With r2SCAN, we obtain for Hf3InN (Pm-3m) a cell volume (5 atoms) of 88.29 Å³ and a volume per atom of 17.66 Å³. With rev-vdW-DF2, we obtain for PbSi3C (C2/m, No. 12) a cell volume (20 atoms) of 370.1 Å³ and a volume per atom of 18.50 Å³. With HSE06, we obtain for Ru2YSiP (I4mm, No. 107) a cell volume (10 atoms) of 157.8 Å³. With CHGNet 0.3.0 (machine-learned potential), we obtain for Fe2BaP2O8 (P-1, No. 2) (remark: doubtful) a cell volume (13 atoms) of 168.7 Å³. With r2SCAN, we obtain for CsCuF4 (I4/mcm) a cell volume of 471.8 Å³, a number of formula units Z of 4 and a volume per atom of 19.66 Å³. With PBEsol, we obtain for Be2GeSiBi4 (I-4, No. 82) a cell volume of 434.8 Å³ and a number of formula units Z of 2. With r2SCAN, we obtain for ZnNa2GeS4 (I-4, No. 82) a cell volume of 363.8 Å³ and a number of atoms in the cell of 16. With PET-OMat-S (machine-learned potential), we obtain for GeS2 (I-42d) a cell volume (12 atoms) of 306.9 Å³. Calculations on CuLa3GeSe7 (P63, No. 173) with HISS+SOC yield a cell volume of 617.5 Å³, a number of formula units Z of 2 and a volume per atom of 25.73 Å³. With r2SCAN, we obtain for ZrMgLi2O4 (I-4m2, No. 119) a cell volume of 158.6 Å³, a number of atoms in the cell of 16 and a volume per atom of 9.914 Å³. Calculations on Hf2AlN3 (Immm) with r2SCAN yield a cell volume (Z = 2) of 127.8 Å³. Calculations on SrSe3 (Pc, No. 7) with r²SCANh+SOC yield a cell volume of 232.5 Å³, a number of atoms in the cell of 8 and a volume per atom of 29.06 Å³. Calculations on Hf3ZrN4 (I4/mmm) with PBE yield a cell volume of 189.1 Å³, a number of formula units Z of 2 and a volume per atom of 11.82 Å³. Calculations on ZnSiN2 (I-42d, No. 122) with PBEsol yield a cell volume (16 atoms) of 163.5 Å³. With PET-MAD-S 1.6 (machine-learned potential), we obtain for SnPTe3 (P21/m, No. 11) a cell volume of 309.8 Å³ and a number of formula units Z of 2. With LDA, we obtain for CaIrO3 (P6322) a cell volume of 130.0 Å³ and a number of formula units Z of 2. With r²SCAN+rVV10, we obtain for GaBa4N (C2/m, No. 12) a cell volume of 893.5 Å³, a number of formula units Z of 4 and a volume per atom of 37.23 Å³. Calculations on AuCN (R3m, No. 160) with r²SCAN+D3(BJ) yield a cell volume (hexagonal axes) of 163.8 Å³ and a number of formula units Z of 3. With r2SCAN, we obtain for CsTaB2O6 (Amm2) a cell volume of 292.4 Å³ and a number of formula units Z of 2. With LAK, we obtain for 4H-Ge (P63/mmc) a cell volume of 194.1 Å³, a number of atoms in the cell of 8 and a volume per atom of 24.26 Å³. Calculations on NiSr2TlO5 (Ima2, No. 46) with r²SCAN+U yield a cell volume of 545.4 Å³, a number of formula units Z of 4 and a volume per atom of 15.15 Å³. Calculations on filled skutterudite Fe4LaSb12 with B3LYP yield a cell volume (Z = 2) of 841.2 Å³. With r2SCAN, we obtain for perovskite KMgF3 (Pm-3m) a cell volume (Z = 1) of 62.59 Å³. Calculations on Mg3Nb6O11 (P-3m1) with MACE-MPA-0 (machine-learned potential) yield a cell volume of 245.8 Å³ and a number of atoms in the cell of 20. With r2SCAN, we obtain for Pt7ZrSi8 (Pm, No. 6) a cell volume of 249.7 Å³ and a number of formula units Z of 1. Calculations on ZnCuHfSc (P4mm, No. 99) with r2SCAN yield a cell volume (Z = 1) of 69.92 Å³. With r²SCAN+D3(BJ), we obtain for In2H2FBr3 (P3m1, No. 156) a cell volume of 146.7 Å³, a number of atoms in the cell of 8 and a volume per atom of 18.34 Å³. With r²SCAN+rVV10, we obtain for DyCe2Rb2S6 (C2/m, No. 12) a cell volume (Z = 2) of 669.2 Å³. With PET-OMat-S (machine-learned potential), we obtain for Au5Pd3Sn8 (P-3m1) a cell volume of 360.9 Å³ and a number of atoms in the cell of 16. With PET-OMat-S (machine-learned potential), we obtain for TiZnNa2Te4 (I-4, No. 82) a cell volume of 578.0 Å³ and a number of formula units Z of 2. Calculations on Au5Rb (P6/mmm, No. 191) with r²SCAN+rVV10 yield a cell volume of 129.0 Å³ and a number of formula units Z of 1. With HSE06, we obtain for ordered Ba0.25Ca0.75O (Cmmm, No. 65) a cell volume of 251.6 Å³, a number of atoms in the cell of 16 and a volume per atom of 15.72 Å³.